Computed values

RhPd2Pt9 [P4/mmm, tetragonal] | r²SCAN | maximum spin moment within an atomic sphere 1.09 μB
Y6TaO12 [R-3, rhombohedral] | r²SCAN | maximum spin moment within an atomic sphere 0.41 μB